DFT results

| Crystal | Space group | Method | Cell volume V (Z = 1) [Å³] |
|---|---|---|---|
| AuPt2Zn | P4/mmm | r²SCAN | 61.42 |